First-principles data

hexagonal Sr$_{2}$ZnGe$_{2}$Si (space group P6$_{3}$/mmc, no. 194) / r2SCAN / bulk modulus B$_{0}$: 54 GPa
orthorhombic YWN$_{3}$ (space group Cmcm, no. 63) / r2SCAN / bulk modulus B$_{0}$: 156 GPa
orthorhombic HoNiSn (space group Pnma, no. 62) / r2SCAN / bulk modulus B$_{0}$: 100 GPa
hexagonal Ca$_{7}$Pt$_{3}$ (space group P6$_{3}$mc, no. 186) / r2SCAN / bulk modulus B$_{0}$: 37 GPa
K2BaCd2Se4 (space group C2/m) / PBEsol / bulk modulus B$_{0}$: 17 GPa
Cr3Fe3SiAs2 (space group P-62m) / r2SCAN / bulk modulus B$_{0}$: 121 GPa
AuCa₂N (space group R-3m) / PBEsol / bulk modulus B$_{0}$: 62 GPa
cubic Ba$_{2}$Sr$_{6}$RhPd (space group Fm$\bar{3}$m, no. 225) / r2SCAN / bulk modulus B$_{0}$: 19 GPa